Simulation summary

r2SCAN gives Mn2GaB2 in Cmmm, no. 65 (remark: doubtful: the cells may be in different spin or electronic states, so their differences needn't come from the stated change) a density of states N(E) averaged over approximately E_F ± 0.4 eV of 0.548 states/eV per atom, a spin polarization near E_F of -31.31 % and a maximum site-projected spin moment of 2.370 Bohr magnetons. HSE06 predicts that CuPSe in Pnma (on the lattice of CuPS) has a density of states N(E) averaged over approximately E_F ± 0.4 eV of 0.093 states/eV per atom. HSE12s gives the point defect Va_Mg (q = 0) in MgScPd6 in P4/mmm, no. 123 (32 atoms per supercell) a density of states N(E) averaged over approximately E_F ± 0.4 eV of 0.553 states/eV per atom. MS-PBEl gives Hf2RuRh in P4/mmm (2 + 2 superlattice) a density of states N(E) averaged over approximately E_F ± 0.4 eV of 0.653 states/eV per atom.